[r2SCAN] eta-W3Ni3C: mean net atomic charge of W from Bader analysis = 0.95 e, mean net atomic charge of Ni from Bader analysis = -0.37 e, mean net atomic charge of C from Bader analysis = -1.74 e
[r2SCAN] Cu2Cd0.5Mn0.5GeS4 (#31), disordered solid solution: E_f = -0.56 eV per atom
[r2SCAN] tetragonal TaVIr6Al4 (#139), uniaxially strained by -1.2% along [001]: N(E) within ~0.4 eV of EF = 0.359 states/eV per atom, energy difference ΔE with respect to the unstrained lattice = 1.813 meV/atom, σ (uniaxial, tension positive) = -3.346 GPa
[r2SCAN] tetragonal CoNi2Pt9 (#123): Fermi-level density of states = 1.21 per eV per atom
[r2SCAN] Ba2Pd5Au12 (R-3m): Fermi-level density of states = 0.29 per eV per atom
[r²SCAN with HSE06 band edges] monoclinic La2Zr2O7 (#12), Zr_i center, in the growth environment that most promotes this defect (remark: further charges may be stable): defect formation energy ΔHD,q (q = -2, EF = EV) = 14.27 eV, defect formation energy ΔHD,q (q = -3, EF = EV) = 19.85 eV, defect formation energy ΔHD,q (q = -4, EF = EV) = 26.04 eV
[r2SCAN] orthorhombic SrIr2Al10 (#63): real dielectric function ε1(633 nm) = 7.6, dielectric loss factor ε″ at 633 nm wavelength = 36
[r2SCAN] rhombohedral Ca4ZnIn2 (#166): volume = 31.0 Å^3/atom
[r2SCAN] Mg4RhIrIn2 (P-6m2), 193Ir Mössbauer spectrum: Ir Mössbauer isomer shift with respect to iridium metal = 0.28 mm/s
[r2SCAN] orthorhombic Nb36MnSi23 (#25), treated as non-magnetic: calculated band gap = 0.00 eV
[r²SCANh] Gd2O3 (Ia-3): calculated band gap = 4.87 eV; vs observed: band gap 5.3 eV (approximate)
[r²SCAN+D3(BJ)] rhombohedral LiIrTe2 (#166): minimum optical phonon frequency ω_min at the Γ point (imaginary modes negative) = 106.0 cm^-1
[r²SCAN+rVV10] tetragonal Ca4GeSe5 (130) surface (#79), top layer Ca4GeSe5, then Ca4GeSe5: surface energy per unit area = 0.50 J/m²
[r²SCAN+U] rhombohedral Rb2AgPu3O12 (#166): 4p orbital population per Rb atom (occupied states) = 6.0, occupied Rb 4p band centre relative to the VBM = -9.48 eV, 4d orbital population per Ag atom (occupied states) = 9.8, occupied Ag 4d band centre relative to the VBM = -1.17 eV, 6d orbital population per Pu atom (occupied states) = 1.6, occupied Pu 6d band centre relative to the VBM = -3.69 eV
[r2SCAN] orthorhombic YZr3N4 (#65): Vzz(Y) = 1.36 ×10²¹ V/m², EFG asymmetry parameter η at the Y site = 0.50
[HSE06+SOC] CdSe (Fm-3m): thermopower of the undoped material at 300 K assuming DOS-proportional scattering = -468 μV K⁻¹, thermopower of the undoped material at 600 K assuming DOS-proportional scattering = -255 μV K⁻¹, thermopower of the undoped material at 900 K assuming DOS-proportional scattering = -186 μV K⁻¹